PdAs2 [C2/c]; DFT (PBEsol); incompressibility 90 GPa
SnSiP3 [Pnma], p-type conduction; r2SCAN + spin-orbit coupling (remark: The undoped crystal's own electrons and holes change the coefficient by 10 μV/K or more up to 10²¹ per cm³ at 300 K, up to 10²¹ at 600 K and up to 10²¹ at 900 K, and the second set's often at heavier doping and lower temperature too. Those values, of which some even have their sign reversed, hang on the overlap, and on giving electrons and holes the same relaxation time. r2SCAN can close a real gap. HSE06 gives these bands no gap); S (300 K, doping 1e+18 cm⁻³) -1 μV K⁻¹; S (300 K, doping 1e+19 cm⁻³) -1 μV K⁻¹; S (300 K, doping 1e+20 cm⁻³) -1 μV K⁻¹; S (300 K, doping 1e+21 cm⁻³) -2 μV K⁻¹
fergusonite holmium tantalate [C2/c], antisite Ho on the Ta sublattice, in the growth that favours it most; r2SCAN with HSE06 band edges (remark: further charges may be stable); ΔE_f(q = 0) with the Fermi energy at the VBM 4.10 eV; ΔE_f(q = -1) with the Fermi energy at the VBM 4.31 eV; ΔE_f(q = -2) with the Fermi energy at the VBM 5.90 eV
Na2TiOS2 [P21/c]; r2SCAN meta-GGA; vibrational free energy at 50 K 45 meV/atom; vibrational free energy at 100 K 42 meV/atom; vibrational free energy at 200 K 26 meV/atom; vibrational free energy at 298 K 1 meV/atom; vibrational free energy at 600 K -115 meV/atom; vibrational free energy at 1000 K -328 meV/atom
La2ScCo9 [R-3m]; r2SCAN meta-GGA; saturation magnetization 0.79 T; Fermi-level spin polarization -48 %
SrCoRuO5 [C2/c]; r2SCAN meta-GGA; calculated band gap 0.30 eV
Rb2AgPbCl6 [P21/c]; r2SCAN+rVV10; EFG tensor eigenvalue V_zz for Rb 1.59 ×10²¹ V/m²; rubidium electric field gradient (EFG) asymmetry parameter 0.56; Rb quadrupolar coupling magnitude 5.12 MHz; highest NQR transition frequency for Rb 2.69 MHz
YPtAl6 [P4/mmm]; r2SCAN meta-GGA; PDOS(E_F) of yttrium 4d orbitals per eV per atom of Y 0.34; PDOS(E_F) of platinum 5d orbitals per eV per atom of Pt 0.050; PDOS(E_F) of aluminum 3p orbitals per eV per atom of Al 0.17
Fe9Rh3B4 [Pm]; r2SCAN meta-GGA; magnetic moment 1.51 μB/atom
Sr2Ga2O5 [Pbca]; r2SCAN meta-GGA; 44 component of the elastic stiffness tensor in Voigt notation 56.0 GPa; 55 component of the elastic stiffness tensor in Voigt notation 67.3 GPa; 66 component of the elastic stiffness tensor in Voigt notation 42.3 GPa
RbLaPuBr6 [P-31c]; r2SCAN+U; shortest La–Br distance 2.96 Å; shortest Pu–Br distance 3.02 Å; shortest Rb–Br distance 3.46 Å
Ca7MgZn2 [I4/mmm]; r2SCAN meta-GGA; DOS at the Fermi level 0.72 per eV per atom
YbYS3 [Cmcm]; r2SCAN meta-GGA; energy above the convex hull 43 meV/atom; cohesive energy (E_coh) 5.21 eV atom⁻¹; theoretical density 5.34 g/cm3; formation enthalpy with spin-orbit coupling -2.224 eV atom⁻¹
FeB (iron monoboride) [Cmcm], Ni-on-Fe substitution, 1 in 12; r2SCAN meta-GGA; a-axis lattice constant 2.916 Å; unit-cell parameter b 7.564 Å; lattice parameter c 2.921 Å; doped-site bond distance d_avg, averaged over the 7 nearest neighbours 2.150 Å; atomic volume change ΔΩ/Ω_0 -0.077 %
K2HgSnSe4 [I-42m]; HLE16; harmonic average of the effective mass of holes over crystal directions 1.339 m₀
Ni6Zn5Ge [Immm]; r2SCAN meta-GGA; reflectance at 450 nm 41 %; reflectance at 550 nm 54 %; reflectance at 633 nm 62 %; reflectance at 650 nm 62 %